r2SCAN with HSE06 band edges predicts that chlorine incorporated on the oxygen sublattice (ClO) in beta-Li3PO4 (space group Pmn21) (Wyckoff 4b, (x, y, z) = (0.21, 0.69, 0.4)) has a zero-phonon line for hole capture in charge state 0 of 5.27 eV, a structural relaxation energy after a defect of charge 0 captures a hole of 2.66 eV, a mean phonon energy ħω for hole capture at q = 0 of 55 meV, a Huang–Rhys factor (lower bound) for hole capture in the 0 charge state of 48.1, a classical hole capture barrier (q = 0) of 0.64 eV and an emission peak energy for radiative hole capture in charge state 0 of 2.62 eV.
r2SCAN with HSE06 band edges gives chlorine incorporated on the oxygen sublattice (ClO) in Y6TeO12 (space group R-3) (frac. coords [0.04, 0.18, 0.89], Wyckoff symbol 18f) a zero-phonon line for hole capture in charge state -1 of 2.81 eV, a structural relaxation energy after a defect of charge -1 captures a hole of 1.14 eV, a mean phonon energy ħω for hole capture at q = -1 of 52 meV, a Huang–Rhys factor (lower bound) for hole capture in the -1 charge state of 21.7, a classical hole capture barrier (q = -1) of 0.61 eV and an emission peak energy for radiative hole capture in charge state -1 of 1.67 eV.